{"formula": "PtSi(110) film on Si(111) substrate, Y on the Pt site at the interface", "case": "1.3×10¹⁴ cm⁻²", "xc": "DFT-HSE06", "remark": "another sort of site lies lower; a lone dopant may differ; an idealized interface; the same calculation in r2SCAN failed its lab check", "substitutional site energy on the Si site at the interface, relative to the main interface site [eV]": -0.56, "energy for Pt-site substitution in the second PtSi atomic layer with respect to the main interfacial site [eV]": 0.00, "relative energy (Pt site in bulk-like PtSi vs. main interface site) [eV]": 1.87}
{"formula": "monoclinic Ni2Pt(100)", "sg": "C2/m", "case": "outermost layer NiPt, subsurface 2 Ni", "xc": "DFT-r2SCAN", "γ_surf [J m⁻²]": 2.2}
{"formula": "tetragonal Ba2HfSe2S2", "sg": "I4/mmm", "case": "Nb on the Hf site (Nb_Hf)", "xc": "DFT-HSE06", "remark": "further charges may be stable", "donor level (+/0) above Ev [eV]": 0.92, "donor level (+/0) below Ec [eV]": 0.48}
{"formula": "TaBe3", "sg": "R-3m", "xc": "DFT (LDA)", "E_form [eV per atom]": -0.2}
{"formula": "monoclinic Ru3Pt4NiAl4", "sg": "Cm", "case": "Au on the Pt site (Au_Pt) (next to 3 Al and 5 Ru), 1 out of 12", "xc": "optB88-vdW", "density of states within about 0.4 eV of the Fermi energy [states/eV per atom]": 0.727}
{"formula": "tetragonal In3AlP4", "sg": "I-42m", "case": "temperature: 300", "xc": "r2SCAN+rVV10", "κL along c at 300 K (r2SCAN-BTE) [W/m-K]": 33.59}
{"formula": "tetragonal Mg3Hg2S5", "sg": "I-4m2", "xc": "DFT-PBEsol", "remark": "without LO-TO splitting", "highest phonon wavenumber at q = 0 (without LO–TO splitting) [cm-1]": 377}
{"formula": "RbMg4Mn6O15", "sg": "Im-3m", "xc": "r2SCAN+U", "average net Bader charge per Rb atom [e]": 0.89, "average net Bader charge per Mg atom [e]": 1.76, "average net Bader charge per Mn atom [e]": 1.89, "average net Bader charge per O atom [e]": -1.28}
{"formula": "GaRh3O6", "sg": "R3", "xc": "DFT-r2SCAN", "E_form [eV per atom]": -1.2}
{"formula": "VNiSb", "sg": "F-43m", "case": "double counting: fixed, kelvin: 600", "xc": "r2SCAN+DMFT at 600 K with a fixed double counting", "smaller of the magnetic-ion shares of the valence and conduction band edge states in DMFT, taken as 0 when no gap exists or a wide band sets it [%]": 0.00}
{"formula": "FeCo2RhPd2", "sg": "Amm2", "xc": "DFT-r2SCAN", "E_form [eV per atom]": 0.0}
{"formula": "Fd-3m MgSc2S4(100) on Cmc21 SrBi2Ta2O9(100)", "xc": "r2SCAN+rVV10 with HSE06 band edges", "valence band lineup (MgSc2S4 measured from SrBi2Ta2O9) [eV]": 1.57, "conduction band lineup (MgSc2S4 measured from SrBi2Ta2O9) [eV]": 0.446}
{"formula": "rhombohedral Li4Tm3YS8", "sg": "R-3m", "xc": "DFT-r2SCAN", "E_form [eV per atom]": -2.1}
{"formula": "orthorhombic NbCoMo4", "sg": "Cmm2", "case": "(001) biaxial strain, ε = +2.4%", "xc": "PET-MAD-S 1.6 (machine-learned potential)", "minimum optical phonon frequency ω_min at the Γ point (imaginary modes negative) [cm-1]": 52.23}
{"formula": "film of trigonal Co2AlSi2 (11-20) on cubic BP (110)", "xc": "r2SCAN+rVV10", "remark": "this method failed a lab check: work of separation", "work of separation (WoS) [J m⁻²]": 2.37}
{"formula": "K8Rh3O8", "sg": "C2/m", "xc": "DFT-r2SCAN", "net magnetization [μB per atom]": 0.1}
{"formula": "bixbyite In2O3", "sg": "Ia-3", "case": "Si–C defect pair (Si_In–C_O)", "xc": "PBE0", "remark": "the host may rearrange around C_O–Si_In(+7); C_O–Si_In(+7) may not be converged; C_O–Si_In(+5) has rearranged away from the named sites; C_O–Si_In(+5) may not be converged", "transition level (7+/5+) above Ev [eV]": 1.26}
{"formula": "MnAlO4", "sg": "I41md", "xc": "r2SCAN+U", "imaginary part of the interband dielectric function at 3 eV": 3.7, "imaginary part of the interband dielectric function at 5 eV": 6.4}
{"formula": "monoclinic Ba2HgAsSb", "sg": "P21/m", "xc": "DFT-r2SCAN", "hole conductivity effective mass (directional harmonic mean) [mₑ]": 0.137}
{"formula": "double perovskite Sr2CaMoO6(001)", "xc": "r2SCAN+rVV10", "γ_surf [J m⁻²]": 1.2}
{"formula": "α-Al2O3", "sg": "R-3c", "case": "Y–Hf defect pair (Y_Al–Hf_Al)", "xc": "DFT-HSE06", "remark": "some electrons of Hf_Al–Y_Al(-3) may be the host's own", "net magnetic moment of the defect with charge -3 [μ_B]": 0}
{"formula": "Zn7Se6Te", "sg": "Imm2", "xc": "DFT-PBEsol", "calculated band-gap energy [eV]": 0.8}
{"formula": "rhombohedral Cs4CeAc3S8", "sg": "R-3m", "xc": "r2SCAN+rVV10 shifted to the HSE06 gap", "n∞": 1.95, "high-frequency relative permittivity": 3.79, "index of refraction at 589 nm": 1.99, "Δn(λ → ∞)": 0.054, "birefringence Δn at 589 nm": 0.061, "Abbe number": 31}
{"formula": "trigonal Sn2As2Se5", "sg": "P-3m1", "case": "P-3m1 configuration, 29% heteroatomic pairs", "xc": "ωB97X", "calculated band-gap energy [eV]": 3.4}